Computed values

triclinic Be₄In₅Ir₃S₁₆ (#2) by hybrid DFT (HSE06) -> unit cell volume 526.1 Å³, number of atoms in the cell 28
orthorhombic Be₂Hg₂STe₃ (#25) by optB86b-vdW -> volume of the unit cell 209.9 Å³, number of formula units Z 1